Simulation summary

When Fe6IrSi in P4/mmm is calculated with r²SCAN, the ρλ along the worst axis is 9.83 ×10⁻¹⁶ Ω m² and the current spin polarisation P is 56 %.
When Sr2RhAg in P4/mmm is calculated with r²SCAN, the ρλ along the worst axis is 30.7 ×10⁻¹⁶ Ω m².
When La6CN2 in C2/m is calculated with r2SCAN+rVV10, the ρλ along the worst axis is 46.2 ×10⁻¹⁶ Ω m² and the current spin polarisation P is 2 %.
We ran r²SCAN on Sr6PtAg5 in Cmmm and found that its ρλ along the worst axis is 14.7 ×10⁻¹⁶ Ω m².
When Ta3Fe in P4/mmm is calculated with r²SCAN, the ρλ along the worst axis is 28.9 ×10⁻¹⁶ Ω m².
When Mn2ScO6 in P-31m is calculated with r2SCAN+U, the ρλ along the worst axis is 33.2 ×10⁻¹⁶ Ω m² and the current spin polarisation P is 100 %.
We ran r²SCAN on NbCrFe in Amm2 and found that its ρλ along the worst axis is 23.9 ×10⁻¹⁶ Ω m² and its current spin polarisation P is -1 %.
When Sc2ZrAl3 in Imma is calculated with r²SCAN, the ρλ along the worst axis is 24.2 ×10⁻¹⁶ Ω m² and the current spin polarisation P is 4 %.
When Y2InC in R-3m is calculated with r²SCAN, the ρλ along the worst axis is 37.5 ×10⁻¹⁶ Ω m².
We ran r²SCAN on La6Ga2C in P2_1/c and found that its ρλ along the worst axis is 53.0 ×10⁻¹⁶ Ω m².
When Sc2Au3Zn in P-3m1 is calculated with r²SCAN, the ρλ along the worst axis is 18.2 ×10⁻¹⁶ Ω m².
When Pd8CuP2 in C2/m is calculated with r²SCAN, the ρλ along the worst axis is 17.5 ×10⁻¹⁶ Ω m².
When YNbFe2 in P4/mmm is calculated with r²SCAN, the ρλ along the worst axis is 28.8 ×10⁻¹⁶ Ω m².
When Ta2P5 in Pnma is calculated with r²SCAN, the ρλ along the worst axis is 30.0 ×10⁻¹⁶ Ω m².
When Zr3ZnAl2 in P4/mmm is calculated with r²SCAN, the ρλ along the worst axis is 23.3 ×10⁻¹⁶ Ω m².
We ran r²SCAN on YHf2In4 in I4/mmm and found that its ρλ along the worst axis is 25.2 ×10⁻¹⁶ Ω m².
We ran r²SCAN on Nb4NiBi2 in I4/mcm and found that its ρλ along the worst axis is 27.9 ×10⁻¹⁶ Ω m².
We ran r2SCAN+U+rVV10 on CsZn2MnI8 in R-3 and found that its ρλ along the worst axis is 169 ×10⁻¹⁶ Ω m² and its current spin polarisation P is 85 %.
We ran r²SCAN on Hf4Ru5In in P4/mmm and found that its ρλ along the worst axis is 34.1 ×10⁻¹⁶ Ω m².
When MgAu2 in C2/m is calculated with r²SCAN, the ρλ along the worst axis is 11.5 ×10⁻¹⁶ Ω m².
We ran r²SCAN on Ta3Pt4 in I4/mmm and found that its ρλ along the worst axis is 30.5 ×10⁻¹⁶ Ω m².
We ran r²SCAN on Ca3Co2Ge4 in C2/m and found that its ρλ along the worst axis is 50.5 ×10⁻¹⁶ Ω m².
When Y3Pd4In2 in C2/m is calculated with r²SCAN, the ρλ along the worst axis is 27.7 ×10⁻¹⁶ Ω m².
When ZrPdGa2 in Cmcm is calculated with r²SCAN, the ρλ along the worst axis is 26.8 ×10⁻¹⁶ Ω m².